AlFe4Si3 in P4/mmm, no. 123 by MS-PBEl -> cell volume V 83.71 Å³, number of atoms in the cell 8
SbTe2Se6 in P-1 by r2SCAN+rVV10 -> cell volume V (Z = 2) 564.8 Å³
Hf2ZrTiO8 in Pmm2 by MACE-MPA-0 (machine-learned potential) -> cell volume V 244.1 Å³, number of formula units Z 1
MoInNaF6 in P312, no. 149 by PET-OMat-S (machine-learned potential) -> cell volume V 170.6 Å³, number of formula units Z 1
Ba2Sr2CaB3O9Cl in C2221, no. 20 by DFT-r2SCAN -> cell volume V (Z = 4) 1093 Å³
LaBaNa3O4 in P21/m, no. 11 by DFT-r2SCAN -> cell volume V (Z = 2) 309.4 Å³
Ni2Ta in Fd-3m, no. 227 by DFT-r2SCAN -> cell volume V 304.1 Å³, number of atoms in the cell 24
Heusler AlCu2Sc by DFT-PBEsol -> cell volume V (Z = 4) 231.1 Å³, volume per atom 14.45 Å³
magnesium indium selenide (MgIn2Se4) in I-4, no. 82 by LAK -> cell volume V 418.4 Å³, number of atoms in the cell 14
ScBa2AsS6 in Fm-3m, no. 225 by SevenNet-0 (machine-learned potential) -> cell volume V 967.3 Å³, number of formula units Z 4
Al2Ni2CoTi in Amm2, no. 38 by EAM (force field) (remark: doubtful: it relaxed to a cell whose proportions differ from the given one's by over 8%) -> cell volume V 163.6 Å³, number of formula units Z 2, volume per atom 13.63 Å³
C18H10Te4 in P-1, no. 2 by rVV10 -> cell volume V 413.8 Å³, number of atoms in the cell 32
Ti2MoZrSi4 in Pmmm, no. 47 by DFT-PBE -> cell volume V (Z = 1) 124.8 Å³, volume per atom 15.60 Å³
PdMoSi in F-43m, no. 216 by MACE-MPA-0 (machine-learned potential) -> cell volume V 196.9 Å³, number of formula units Z 4
tetragonal barium dicarbide in I4/mmm, no. 139 by DFT-r2SCAN -> cell volume V (Z = 2) 138.6 Å³
SnBeRu4Cr2 in P4/mmm, no. 123 by DFT (LDA) (remark: doubtful) -> cell volume V (Z = 1) 102.3 Å³